First-principles data

r2SCAN+rVV10 gives Ge3Cl8 in P21/c an average distance from Ge to its 3 nearest neighbors of 2.363 Å.